cubic AuCa$_{2}$As (space group Fm$\bar{3}$m) by DFT (r2SCAN) => vibrational free energy (50 K) 20 meV/atom, vibrational free energy (100 K) 13 meV/atom, vibrational free energy (200 K) -14 meV/atom, vibrational free energy (298 K) -54 meV/atom, vibrational free energy (600 K) -218 meV/atom, vibrational free energy (1000 K) -497 meV/atom